formula & space group & method & result \\
\hline
Sr-Ca-Pd-Pt compound SrCa₂Pd₇Pt₂ & No. 166 & DFT (r2SCAN) & principal component of the electric field gradient at the strontium site 8.98 ×10²¹ V/m²; Sr-site field-gradient asymmetry parameter 0.00; abs(CQ) for Sr 66.2 MHz; highest NQR transition frequency for Sr 11.0 MHz; principal component of the electric field gradient at the calcium site 0.56 ×10²¹ V/m²; Ca-site field-gradient asymmetry parameter 0.00 \\
Ca-Pd-Ag compound Ca₁₁Pd₄Ag₉ & No. 65 & DFT (r2SCAN) & principal component of the electric field gradient at the palladium site 6.89 ×10²¹ V/m²; Pd-site field-gradient asymmetry parameter 0.57; abs(CQ) for Pd 110 MHz; highest NQR transition frequency for Pd 31.2 MHz \\
Gd-Co-Al compound GdCoAl₅ & No. 123 & DFT (r2SCAN) & principal component of the electric field gradient at the gadolinium site -0.34 ×10²¹ V/m²; Gd-site field-gradient asymmetry parameter 0.93; abs(CQ) for Gd 10.3 MHz; highest NQR transition frequency for Gd 5.87 MHz \\
Ba5Sn2 & Ibam & DFT (r2SCAN) & principal component of the electric field gradient at the tin site -2.94 ×10²¹ V/m²; Sn-site field-gradient asymmetry parameter 0.02 \\
Zr₂CP & No. 166 & DFT (r2SCAN) & principal component of the electric field gradient at the zirconium site 1.00 ×10²¹ V/m²; Zr-site field-gradient asymmetry parameter 0.00; abs(CQ) for Zr 4.27 MHz; highest NQR transition frequency for Zr 1.28 MHz; principal component of the electric field gradient at the carbon site 0.03 ×10²¹ V/m²; principal component of the electric field gradient at the phosphorus site -0.73 ×10²¹ V/m² \\
ordered VI₀.₅Br₁.₅ & No. 12 & r²SCAN+U+rVV10 & principal component of the electric field gradient at the iodine site -0.69 ×10²¹ V/m²; I-site field-gradient asymmetry parameter 0.66; abs(CQ) for I 11.5 MHz; highest NQR transition frequency for I 3.23 MHz \\
La6P2N & P21/c & r²SCAN+rVV10 & principal component of the electric field gradient at the phosphorus site -1.82 ×10²¹ V/m² \\
SrHfF₆ (strontium hafnium fluoride) & No. 67 & DFT (r2SCAN) & principal component of the electric field gradient at the strontium site 5.01 ×10²¹ V/m²; Sr-site field-gradient asymmetry parameter 0.33; abs(CQ) for Sr 37.0 MHz; highest NQR transition frequency for Sr 6.11 MHz; principal component of the electric field gradient at the hafnium site 21.2 ×10²¹ V/m²; Hf-site field-gradient asymmetry parameter 0.06 \\
CsUOBr₄ & No. 12 & r²SCAN+rVV10 & principal component of the electric field gradient at the cesium site 6.30 ×10²¹ V/m²; Cs-site field-gradient asymmetry parameter 0.69; abs(CQ) for Cs 0.523 MHz; highest NQR transition frequency for Cs 0.106 MHz; principal component of the electric field gradient at the oxygen site 2.47 ×10²¹ V/m²; O-site field-gradient asymmetry parameter 0.15 \\
Sc-Zn-Al compound Sc₂Zn₂Al & No. 71 & DFT (r2SCAN) & principal component of the electric field gradient at the scandium site -0.45 ×10²¹ V/m²; Sc-site field-gradient asymmetry parameter 0.50; abs(CQ) for Sc 2.41 MHz; highest NQR transition frequency for Sc 0.503 MHz; principal component of the electric field gradient at the zinc site 1.85 ×10²¹ V/m²; Zn-site field-gradient asymmetry parameter 0.22 \\
KNaTiF₆ (potassium sodium titanium fluoride) & No. 149 & DFT (r2SCAN) & principal component of the electric field gradient at the potassium site -0.42 ×10²¹ V/m²; K-site field-gradient asymmetry parameter 0.00; abs(CQ) for K 0.610 MHz; highest NQR transition frequency for K 0.305 MHz; principal component of the electric field gradient at the sodium site 0.69 ×10²¹ V/m²; Na-site field-gradient asymmetry parameter 0.00 \\
Sc-Zr-Pt compound ScZr₂Pt₉ & No. 123 & DFT (r2SCAN) & principal component of the electric field gradient at the scandium site 0.19 ×10²¹ V/m²; Sc-site field-gradient asymmetry parameter 0.00; abs(CQ) for Sc 1.00 MHz; highest NQR transition frequency for Sc 0.215 MHz \\
Sr2PtGa & P21/m & DFT (r2SCAN) & principal component of the electric field gradient at the gallium site 4.53 ×10²¹ V/m²; Ga-site field-gradient asymmetry parameter 0.59; abs(CQ) for Ga 18.7 MHz; highest NQR transition frequency for Ga 9.89 MHz \\
Ta-Co-Pd compound TaCoPd & No. 63 & DFT (r2SCAN) & principal component of the electric field gradient at the tantalum site -3.12 ×10²¹ V/m²; Ta-site field-gradient asymmetry parameter 0.16; abs(CQ) for Ta 239 MHz; highest NQR transition frequency for Ta 51.1 MHz; principal component of the electric field gradient at the cobalt site 3.95 ×10²¹ V/m²; Co-site field-gradient asymmetry parameter 0.97 \\
VRhP (vanadium rhodium phosphide) & No. 62 & DFT (r2SCAN) & principal component of the electric field gradient at the phosphorus site 0.99 ×10²¹ V/m²; P-site field-gradient asymmetry parameter 0.95 \\
Y2CuGa2 & P4/mbm & DFT (r2SCAN) & principal component of the electric field gradient at the yttrium site -5.31 ×10²¹ V/m²; Y-site field-gradient asymmetry parameter 0.82; principal component of the electric field gradient at the copper site -0.36 ×10²¹ V/m²; Cu-site field-gradient asymmetry parameter 0.00; abs(CQ) for Cu 1.90 MHz; highest NQR transition frequency for Cu 0.950 MHz \\
Cu₂CdTe₃O₈Cl₂ & No. 13 & r²SCAN+U+rVV10 & principal component of the electric field gradient at the copper site -12.1 ×10²¹ V/m²; Cu-site field-gradient asymmetry parameter 0.14; abs(CQ) for Cu 64.5 MHz; highest NQR transition frequency for Cu 32.3 MHz; principal component of the electric field gradient at the cadmium site 4.28 ×10²¹ V/m²; Cd-site field-gradient asymmetry parameter 0.80 \\
CsPbRhF₆ (cesium lead rhodium fluoride) & No. 74 & DFT (r2SCAN) & principal component of the electric field gradient at the cesium site 5.92 ×10²¹ V/m²; Cs-site field-gradient asymmetry parameter 0.14; abs(CQ) for Cs 0.491 MHz; highest NQR transition frequency for Cs 0.105 MHz; principal component of the electric field gradient at the lead site -19.2 ×10²¹ V/m²; Pb-site field-gradient asymmetry parameter 0.72 \\
Sr(OH)I·4H₂O & No. 2 & r²SCAN+rVV10 & principal component of the electric field gradient at the strontium site 5.66 ×10²¹ V/m²; Sr-site field-gradient asymmetry parameter 0.42; abs(CQ) for Sr 41.7 MHz; highest NQR transition frequency for Sr 6.86 MHz; principal component of the electric field gradient at the iodine site 6.48 ×10²¹ V/m²; I-site field-gradient asymmetry parameter 0.91 \\
Ba-Al compound BaAl₃ & No. 194 & DFT (r2SCAN) & principal component of the electric field gradient at the barium site -2.62 ×10²¹ V/m²; Ba-site field-gradient asymmetry parameter 0.00; abs(CQ) for Ba 15.0 MHz; highest NQR transition frequency for Ba 7.48 MHz; principal component of the electric field gradient at the aluminum site 0.47 ×10²¹ V/m²; Al-site field-gradient asymmetry parameter 0.42 \\
K₃PtO₂ (potassium platinum oxide) & No. 58 & DFT (r2SCAN) & principal component of the electric field gradient at the oxygen site -8.60 ×10²¹ V/m²; O-site field-gradient asymmetry parameter 0.03; abs(CQ) for O 5.32 MHz; highest NQR transition frequency for O 1.60 MHz \\
Co-Rh-Ir compound CoRh₂Ir & No. 139 & DFT (r2SCAN) & principal component of the electric field gradient at the cobalt site 3.26 ×10²¹ V/m²; abs(CQ) for Co 33.1 MHz; highest NQR transition frequency for Co 7.07 MHz; principal component of the electric field gradient at the rhodium site 0.90 ×10²¹ V/m² \\
K₂PbBr₄ (potassium lead bromide) & No. 65 & r²SCAN+rVV10 & principal component of the electric field gradient at the potassium site -0.62 ×10²¹ V/m²; K-site field-gradient asymmetry parameter 0.46; abs(CQ) for K 0.908 MHz; highest NQR transition frequency for K 0.469 MHz; principal component of the electric field gradient at the lead site 5.19 ×10²¹ V/m²; Pb-site field-gradient asymmetry parameter 0.47 \\
TmMo₂SbO₉ & No. 15 & DFT (r2SCAN) & principal component of the electric field gradient at the antimony site -39.8 ×10²¹ V/m²; Sb-site field-gradient asymmetry parameter 0.07; abs(CQ) for Sb 522 MHz; highest NQR transition frequency for Sb 157 MHz \\